rhombohedral BaCdSe2O6 (R-3) by r2SCANh+SOC -> cell volume (hexagonal axes) 488.8 Å³, number of formula units Z 3